- NbMnIr6 (space group P-6m2): r²SCAN density of states at the Fermi level with spin-orbit coupling 0.59 per eV per atom, cohesive energy Ec including the spin-orbit interaction 6.41 eV atom⁻¹
- SrAg2AuIn (space group Imm2): r²SCAN density of states at the Fermi level with spin-orbit coupling 0.33 per eV per atom